DFT results

[DFT-r2SCAN] Hf-Pd-Bi compound HfPd9Bi2 (P4/mmm, tetragonal): field gradient Vzz (Hf) = 1.74 ×10²¹ V/m², field gradient's asymmetry (Hf) = 0.00, quadrupole coupling size (Hf) = 142 MHz, highest NQR line (Hf) = 30.3 MHz, field gradient Vzz (Bi) = 6.18 ×10²¹ V/m², field gradient's asymmetry (Bi) = 0.00
[HISS] cadmium selenate (Cmcm, orthorhombic): calculated smallest direct gap = 5.593 eV